DFT results

compound, symmetry, theory, result, measured
HfTiO4, P2/c, r²SCANh, calculated band gap 4.62 eV, "HfTiO4 (orthorhombic, Pbcn): optical gap 3.42 eV (film, as deposited, indirect allowed transition, XPS Hf:Ti 0.48:0.52, optical absorption)"
CsYHfO4, P-1, r2SCAN, density 5.66 g/cm³; energy above competing phases 44 meV/atom; cohesive energy 6.54 eV/atom, -
HfZr2, P6/mmm, "PBEsol, fully quasi-harmonic", mean linear thermal expansion at 300 K in the full quasi-harmonic approximation by PBEsol 7.5 10⁻⁶/K, -
K6Na3Rh2O9, P-1, r2SCAN, energy of formation -1.28 eV per atom, -